Q: What does rev-vdW-DF2 give for tetragonal Ca1 Co2 Ge2 (space group I4/mmm)?
A: The cell volume V (10 atoms) is 163.1 Å³.

Task: estimate the r²SCAN result for HfSi (space group Cmcm).
Answer: unit cell volume 135.0 Å³, number of atoms in the cell 8 and volume per atom 16.87 Å³

Q: What does PBEsol give for tetragonal Ge1 Hf1 O4 (space group P-4m2)?
A: The unit cell volume is 62.33 Å³ and the number of formula units Z is 1.

Q: What does r²SCAN give for monoclinic Li9 Si1 Sn2 (space group Pm)?
A: The conventional cell volume (Z = 1) is 201.8 Å³.

Q: What does r²SCAN+SOC give for tetragonal Ge3 Nb4 Si1 Zr4 (space group I4mm)?
A: The cell volume (24 atoms) is 445.8 Å³.

Q: What does r²SCAN give for tetragonal La2 Mg1 P3 Rh4 (space group P-4m2)?
A: The volume of the conventional unit cell (Z = 1) is 173.6 Å³.

Task: estimate the SCAN result for tetragonal N2 Sc1 Ti1 (space group P4/mmm).
Answer: volume of the conventional unit cell (Z = 1) 41.54 Å³

Q: What does PET-OMAD-S (machine-learned potential) give for cubic Cu1 Mg1 P1 (space group F-43m)?
A: The unit cell volume is 191.7 Å³ and the number of atoms in the cell is 12.

Task: estimate the r²SCAN result for monoclinic Ge2 Ir1 Sr2 (space group C2/m).
Answer: unit cell volume (Z = 4) 498.4 Å³ and volume per atom 24.92 Å³

Q: What does PET-MAD-S 1.6 (machine-learned potential) give for monoclinic Al8 As4 Bi6 Ga1 In1 (space group Pm)?
A: The unit cell volume is 577.1 Å³ and the number of atoms in the cell is 20.

Q: What does rev-vdW-DF2 give for monoclinic Al2 Cs2 S3 Se1 (space group Pm)?
A: The unit-cell volume is 282.1 Å³ and the number of atoms in the cell is 8.

Q: What does r²SCAN+U give for rhombohedral B4 Mo3 O12 Pm1 (space group R32)?
A: The cell volume (hexagonal axes) is 669.0 Å³, the number of atoms in the cell is 60 and the volume per atom is 11.15 Å³.

Task: estimate the r²SCAN result for cubic Cu3 Li1 S4 Ti1 (space group P-43m).
Answer: unit cell volume (Z = 1) 164.1 Å³ and volume per atom 18.23 Å³

Task: estimate the r²SCAN result for tetragonal As4 Cd1 Ge2 Mg1 (space group I-4).
Answer: unit cell volume 398.9 Å³, number of atoms in the cell 16 and volume per atom 24.93 Å³

Q: What does r²SCAN+rVV10 give for monoclinic Bi1 Se2 (space group C2/m)?
A: The cell volume is 667.7 Å³, the number of atoms in the cell is 24 and the volume per atom is 27.82 Å³.

Q: What does PET-OMat-S (machine-learned potential) give for rhombohedral In4 Ni3 Pt1 (space group R3)?
A: The cell volume V (hexagonal axes) is 401.9 Å³, the number of atoms in the cell is 24 and the volume per atom is 16.75 Å³.

Q: What does PBEsol give for Ni2Be3Si (space group P-3m1)?
A: The cell volume (6 atoms) is 55.32 Å³.

Q: What does r²SCAN give for cubic B1 Ge2 Mn6 (space group Fm-3m)?
A: The conventional cell volume (36 atoms) is 488.2 Å³.

Task: estimate the r²SCAN+rVV10 result for PrTbNBr3 (space group C2/m).
Answer: volume of the conventional unit cell 649.0 Å³, number of atoms in the cell 24 and volume per atom 27.04 Å³

Task: estimate the PBE result for orthorhombic I (remark: it relaxed far from the starting structure).
Answer: volume of the conventional unit cell 414.2 Å³ and number of atoms in the cell 8

Q: What does PBEsol give for tetragonal Al4 Fe1 Sc2 Sn2 (space group I4/mmm)?
A: The unit cell volume is 333.5 Å³ and the number of atoms in the cell is 18.

Task: estimate the LDA result for cubic Cu2 O1 (space group Pn-3m).
Answer: cell volume 72.94 Å³, number of formula units Z 2 and volume per atom 12.16 Å³

Q: What does r²SCAN give for Li2SnGe (space group I4/mmm)?
A: The cell volume is 145.1 Å³ and the number of formula units Z is 2.

Q: What does r²SCAN give for orthorhombic Cu2 In7 La3 (space group Cmmm)?
A: The unit-cell volume is 608.4 Å³, the number of formula units Z is 2 and the volume per atom is 25.35 Å³.

Q: What does MS2 give for Hf3Ge2 (space group P4/mbm)?
A: The conventional cell volume is 182.1 Å³ and the number of atoms in the cell is 10.

Q: What does PBEsol give for trigonal Ba1 H2 In2 (space group P-3m1)?
A: The conventional cell volume (5 atoms) is 100.5 Å³ and the volume per atom is 20.09 Å³.

Q: What does PBEsol give for Li5Cl4Br (space group R-3m)?
A: The conventional cell volume (hexagonal axes) is 508.2 Å³ and the number of formula units Z is 3.

Q: What does HSE06 give for orthorhombic Co1 Ni1 W2 (space group Pmm2)?
A: The cell volume V is 51.16 Å³, the number of atoms in the cell is 4 and the volume per atom is 12.79 Å³.

Task: estimate the r²SCAN+D3 result for ferroelectric LiTaO3 (space group R3c).
Answer: cell volume V (hexagonal axes) 311.7 Å³ and number of atoms in the cell 30

Q: What does PBEsol give for orthorhombic Hg3 Mg1 Se4 (space group Pmm2)?
A: The cell volume (8 atoms) is 226.2 Å³.

Q: What does PBEsol give for orthorhombic Ge1 Pt2 Si1 (space group Pmn2₁)?
A: The unit cell volume (8 atoms) is 124.5 Å³.

Q: What does HISS give for cubic Cu1 In2 (space group Fm-3m)?
A: The cell volume is 251.5 Å³, the number of atoms in the cell is 12 and the volume per atom is 20.96 Å³.